Computed values

TmGaO3 [No. 62] was studied in r2SCAN (remark: 4f levels left out), where its theoretical band gap Eg equals 4.81 eV.

The (100) facet of Cs2GeCl5Br [No. 107] (11.0 Å thick film) was studied in HSE06, where its theoretical band gap Eg equals 3.32 eV.

Within r2SCAN, Ti5Nb2Au [I4/mmm] is found to have a theoretical band gap Eg of 0.00 eV.

PdAu7 [No. 225] was studied in HSE06, where its theoretical band gap Eg equals 0.00 eV.

Within HSE06, SrRhF6 [No. 225] is found to have a theoretical band gap Eg of 2.34 eV.

Within HSE06, Tl3AsTe3 [No. 198] is found to have a theoretical band gap Eg of 0.89 eV.

germanium monosulfide [No. 166] was studied in rVV10, where its theoretical band gap Eg equals 0.33 eV. As measured, GeS (orthorhombic) has a band gap of 1.6 eV (indirect).

KInCl4 [No. 52] was studied in r2SCAN+rVV10, where its theoretical band gap Eg equals 4.25 eV.

Si3N [No. 65] (under 1.5 GPa) was studied in vdW-DF2, where its theoretical band gap Eg equals 0.00 eV.

Within HSE06, yttrium orthoferrite [No. 194] is found to have a theoretical band gap Eg of 3.09 eV. Experiment gives YFeO3 (Pnma) a band gap of 2.6 eV (n-type electrode).

Within HSE06, BiSbV2O8 [No. 3] is found to have a theoretical band gap Eg of 3.65 eV.

Within HSE12, La4Cd4SiGe3 [No. 5] is found to have a theoretical band gap Eg of 0.00 eV.